DFT results

1. BaCaHf2O6 (Amm2, orthorhombic): GGA-PBEsol conventional cell volume 276.6 Å³, number of formula units Z 2
2. Ga$_2$PAs (Pmn2$_1$): MACE-MPA-0 (machine-learned potential) conventional cell volume 177.4 Å³, number of atoms in the cell 8
3. RbFr$_3$S$_2$ (P$\bar{4}$m2): r2SCAN+rVV10 unit cell volume 267.9 Å³, number of formula units Z 1
4. TiNH (F$\bar{4}$3m): SevenNet-0 (machine-learned potential) unit cell volume 102.1 Å³, number of formula units Z 4
5. KBa8Cu8P8 (P-3m1): r2SCAN+rVV10 unit cell volume 1231 Å³, number of atoms in the cell 50
6. PrLiO$_2$ (P2$_1$/c): r²SCAN volume of the unit cell 203.5 Å³, number of formula units Z 4
7. Sc2InBN4 (R-3m): PET-OMAD-S (machine-learned potential) conventional cell volume (hexagonal axes, 24 atoms) 241.3 Å³, volume per atom 10.05 Å³
8. MgAuCsTe$_2$ (Cmme): r²SCAN unit-cell volume 728.0 Å³, number of atoms in the cell 20
9. MgCu2S2 (P-4m2): r²SCAN volume of the unit cell (Z = 1) 85.74 Å³
10. WMoRhPt (Pmmm): MACE-MPA-0 (machine-learned potential) unit cell volume (4 atoms) 60.73 Å³
11. Pb$_2$Pt$_2$La (P4/nmm): PET-OMAD-S (machine-learned potential) volume of the unit cell (10 atoms) 244.6 Å³, volume per atom 24.46 Å³
12. CrMgO$_3$ (Cmcm): r²SCAN conventional cell volume 275.2 Å³, number of formula units Z 4
13. RhRbSe$_2$ (R$\bar{3}$m): MACE-MPA-0 (machine-learned potential) cell volume V (hexagonal axes, 12 atoms) 299.2 Å³
14. SnSi$_5$ (Imm2): GFN1-xTB (tight binding) unit cell volume 279.1 Å³, number of atoms in the cell 12
15. RhPtPd2Ga2 (Pmc21): PET-MAD-S 1.6 (machine-learned potential) volume of the unit cell 173.1 Å³, number of atoms in the cell 12
16. Ag$_3$Mg$_2$Ca (P4/mmm): HSE cell volume (Z = 1) 125.4 Å³, volume per atom 20.91 Å³
17. FeLiPO$_4$ (Pnma): r2SCAN+U unit cell volume 290.6 Å³, number of formula units Z 4
18. Co$_6$Mn$_5$Si (Immm): MACE-MPA-0 (machine-learned potential) conventional cell volume 278.4 Å³, number of atoms in the cell 24
19. MgAgGa4 (P2/m): r²SCAN cell volume (Z = 1) 106.9 Å³
20. ZnAu$_2$Ni (Pmmm): r²SCAN cell volume 58.73 Å³, number of atoms in the cell 4
21. Cd$_2$SeTe (R$\bar{3}$m): GGA-PBEsol volume of the conventional unit cell (hexagonal axes) 296.8 Å³, number of atoms in the cell 12, volume per atom 24.73 Å³
22. ZrSiC$_2$ (P4/mmm): SevenNet-l3i5 (machine-learned potential) (remark: doubtful: it relaxed to a cell whose proportions differ from the given one's by over 8%) unit cell volume 46.37 Å³, number of atoms in the cell 4
23. ErRh3C (Pm-3m): GGA-PBEsol cell volume (Z = 1) 69.59 Å³
24. CoMo$_{15}$ (Pm$\bar{3}$m): SevenNet-0 (machine-learned potential) unit cell volume 249.9 Å³, number of formula units Z 1, volume per atom 15.62 Å³
25. defect chalcopyrite Ga$_2$CdSe$_4$ (I$\bar{4}$): PET-OMAD-S (machine-learned potential) unit cell volume (Z = 2) 354.0 Å³
26. TaZrSi (Imma): r²SCAN volume of the unit cell (12 atoms) 213.9 Å³
27. Pb$_2$NaSbTe$_4$ (C2/m): r2SCAN+rVV10 volume of the conventional unit cell (Z = 2) 522.2 Å³, volume per atom 32.64 Å³
28. KBiF4 (Cmmm, orthorhombic): RPBE cell volume (12 atoms) 255.5 Å³, volume per atom 21.29 Å³
29. Zr$_3$Hf$_2$N$_4$ (P$\bar{3}$m1): r2SCAN+rVV10 volume of the conventional unit cell (9 atoms) 118.4 Å³
30. Co$_2$WTa$_3$ (Fmm2): r²SCAN cell volume (24 atoms) 358.5 Å³
31. ZrSSe (R3m): GFN1-xTB (tight binding) (remark: doubtful: it relaxed to a cell whose proportions differ from the given one's by over 8%) unit cell volume (hexagonal axes) 201.0 Å³, number of atoms in the cell 9
32. CeNa$_2$Sb$_2$Se$_6$ (C2/m): r2SCAN+rVV10 conventional cell volume (Z = 2) 609.4 Å³, volume per atom 27.70 Å³